Simulation summary

## monoclinic KLi2O3H3 (space group P2_1/m)
r²SCAN+rVV10 results
remark: without LO-TO splitting
top zone-centre optical mode: 3737 cm-1

## tetragonal Cu2SrO2 (space group I4_1/amd), under biaxial strain of +1.5% in the (001) plane
DFT (PBEsol) results
remark: without LO-TO splitting
top zone-centre optical mode: 611 cm-1